Simulation summary

crystal  symmetry  system  method  wavenumber below which modes carry 50% of the heat in a polycrystal with 100 nm grains [cm-1]  wavenumber below which modes carry 90% of the heat in a polycrystal with 100 nm grains [cm-1]
Cu2Sr4O7  #14  at 300 K  r²SCAN  69  181
Ca3Zn3Te2O12  Ia-3d  at 300 K  r²SCAN  62  144
Mg3BeAl8O16  P63mc  at 600 K  r²SCAN  143  267
ZnMn(CO3)2  R-3  at 300 K  r2SCAN+U  102  234
Bi3TeO9B  #173  at 300 K  r²SCAN  40  158
MgIn2S4 (magnesium thioindate)  #121  at 300 K  r2SCAN+rVV10  54  89
SnCr8Cu3S16  #160  at 600 K  r²SCAN  65  152
In2SrP2  #194  at 600 K  r2SCAN+rVV10  63  126
Cd2P3I  #15  at 600 K  r²SCAN  40  164
V2Ga2O7  #15  at 600 K  r2SCAN+U  75  420
TaO5As  #85  at 300 K  r²SCAN  93  306
Al2MnTeO8  #65  at 300 K  r2SCAN+U  170  401